Simulation summary

Compound & Symmetry & Case & Theory & Remark & Result & expt. \\
\hline
CeHf$_{2}$MoO$_{8}$ & Cmmm & - & r²SCAN+U & - & distance to the next valence band of its spin 0.00 eV & - \\
W$_{2}$P$_{3}$ & C2/m & - & r²SCAN & - & absorption of a small sphere in water (400 to 700 nm) 11 μm²/μm³; absorption of a small sphere in water (700 to 1350 nm) 5.2 μm²/μm³ & - \\
MgNiAl$_{4}$ & Pmma & - & r²SCAN & - & permittivity at 633 nm (ε1) -6.5; permittivity at 633 nm (ε2) 42 & - \\
molybdenum tribromide (MoBr$_{3}$) & P6$_{3}$/mcm & - & r²SCAN+U+rVV10 & - & vibrational free energy (50 K) 24 meV/atom; vibrational free energy (100 K) 17 meV/atom; vibrational free energy (200 K) -9 meV/atom; vibrational free energy (298 K) -46 meV/atom; vibrational free energy (600 K) -204 meV/atom; vibrational free energy (1000 K) -472 meV/atom & - \\
InAlMo$_{2}$O$_{8}$ & P$\bar{3}$m1 & biaxially strained by +0.5% in the (0001) plane & GGA-PBEsol & - & lowest optical phonon at the zone centre (negative if imaginary) 26.56 cm⁻¹; mean electronic relative permittivity 3.683; long-wavelength refractive index (mean over directions) 1.919; birefringence (extraordinary less ordinary index) -0.100 & - \\
CdHg2S2Se & R3m & - & r²SCAN & - & elastic constant C44 12.10 GPa; Poisson's ratio (Hill average) 0.379; longitudinal speed of sound in a polycrystal 3.342 km/s; transverse speed of sound in a polycrystal 1.475 km/s; elastic Debye temperature 165.1 K & - \\
Tl$_{2}$In$_{2}$Se$_{3}$ & P2$_{1}$/c & - & a learned potential, at 300 K with vibrations, on a structure that the potential relaxed and DFT didn't & - & volume at 300 K with vibrations by a learned potential 29.40 Å³ per atom & - \\
A15 V$_{3}$Ni & - & - & LDA & - & calculated band gap 0.00 eV & band gap = 0 eV (A15, a metal, no gap) \\
Mg$_{4}$Ag$_{4}$Ga$_{3}$ & C2/m & - & r²SCAN & - & interband ε2 (0.5 eV) 94; interband ε2 (0.75 eV) 69; interband ε2 (1 eV) 53; interband ε2 (1.25 eV) 35; interband ε2 (1.5 eV) 27; interband ε2 (2 eV) 31 & - \\
ZrTaO4 & I41md & - & r²SCAN & - & field gradient Vzz (Zr) 6.75 ×10²¹ V/m²; field gradient's asymmetry (Zr) 0.71; quadrupole coupling size (Zr) 28.7 MHz; highest NQR line (Zr) 7.97 MHz; field gradient Vzz (Ta) 7.55 ×10²¹ V/m²; field gradient's asymmetry (Ta) 0.67 & - \\
BaPd4Bi2 & P42/mnm & Sb substituting for Bi, 1 in 8 & HSE & - & density of states within about 0.4 eV of the Fermi level 0.414 states/eV per atom & - \\
Cs3Li2PuCl9 & P-3m1 & - & r²SCAN+U & - & calculated least direct gap 1.18 eV; calculated band gap with spin-orbit coupling 1.41 eV & - \\
Mn2CoGe & Imm2 & (100) surface & r²SCAN & - & work function 3.89 eV & - \\
GdV$_{2}$Al$_{20}$ & Fd$\bar{3}$m & (110)-oriented surface, top layer GdVAl$_{5}$, then 5 Al & r²SCAN & - & work function 4.14 eV & - \\
SrCaYRuO$_{6}$ & Pc & - & r²SCAN & - & nearest neighbours (Ru–O) 1.95 Å; nearest neighbours (Y–O) 2.22 Å; nearest neighbours (Ca–O) 2.38 Å; nearest neighbours (Sr–O) 2.47 Å & - \\
orthorhombic magnesium germanium nitride & - & - & r²SCAN & - & shear modulus 91.9 GPa; Young's modulus 232 GPa; Poisson ratio 0.26; density 4.42 g/cm³; hydrostatic bulk modulus 162 GPa; universal anisotropy index 0.13 & density = 4.41 g/cm³ (X-ray density, X-ray powder diffraction) \\
Ag2HgGeTe4 & I-4 & holes & r²SCAN + SOC & The undoped crystal's own electrons and holes change the coefficient by 10 μV/K or more up to 10¹⁹ per cm³ at 300 K, up to 10¹⁹ at 600 K and up to 10²⁰ at 900 K, and the second set's often at heavier doping and lower temperature too. Those values, of which some even have their sign reversed, hang on the gap, and on giving electrons and holes the same relaxation time. r2SCAN usually makes a gap too narrow. HSE06 gives these bands a gap of 0.33 eV & Seebeck coefficient at 300 K (doping 1e+18 per cm³) -18 μV/K; Seebeck coefficient at 300 K (doping 1e+19 per cm³) 195 μV/K; Seebeck coefficient at 300 K (doping 1e+20 per cm³) 97 μV/K; Seebeck coefficient at 300 K (doping 1e+21 per cm³) 32 μV/K & - \\
Ni$_{6}$GeS$_{2}$ & I4mm & - & r²SCAN & - & resistivity times mean free path along worst axis 129 ×10⁻¹⁶ Ω m²; spin polarisation of current 2 % & - \\
Pd6NiBi & P4/mmm & - & MS-B86bl & - & density of states within about 0.2 eV of the Fermi level 1.474 states/eV per atom; spin polarisation near the Fermi level -47.80 %; largest spin moment on one atom 0.835 μB & - \\
SrPtSn & P$\bar{6}$2m & - & r²SCAN & - & field gradient Vzz (Sr) -4.06 ×10²¹ V/m²; field gradient's asymmetry (Sr) 0.57; quadrupole coupling size (Sr) 29.9 MHz; highest NQR line (Sr) 4.86 MHz; field gradient Vzz (Sn) 7.83 ×10²¹ V/m²; field gradient's asymmetry (Sn) 0.78 & - \\
SrNi$_{2}$(PO$_{4}$)$_{2}$ & P$\bar{1}$ & at 300 kelvin & r²SCAN+U & - & frequency below which heat is carried in 100 nm grains (50%) 64 cm-1; frequency below which heat is carried in 100 nm grains (90%) 181 cm-1 & - \\
film of B2 PrMg(110) on cubic CoAl$_{2}$O$_{4}$(110) & - & - & r²SCAN+rVV10 & this method failed a lab check: work of separation & work of separation 2.22 J/m² & - \\
AcSCl & P2$_{1}$/c & - & r²SCAN+rVV10 & - & mean Bader charge (Ac) 2.16 e; mean Bader charge (S) -1.36 e; mean Bader charge (Cl) -0.80 e & - \\
Mn3WO8 & P2 & - & HSE & not the ground state & net moment 0.92 μB per atom & - \\